First-principles data

Al4C2Sn (No. 160) was studied in DFT-LDA, where its unit cell volume (hexagonal axes) equals 316.1 Å³, its number of atoms in the cell equals 21 and its volume per atom equals 15.05 Å³.
Ni2In-type CaH2 was studied in DFT (PBEsol), where its volume of the conventional unit cell equals 64.27 Å³ and its number of formula units Z equals 2.
In3GaAl2Sb6 (P-4m2) was studied in MACE-MPA-0 (machine-learned potential), where its volume of the unit cell (12 atoms) equals 393.9 Å³.
Within rev-vdW-DF2, W2Ti2SeSTe6 (No. 6) is found to have a unit cell volume (12 atoms) of 298.1 Å³.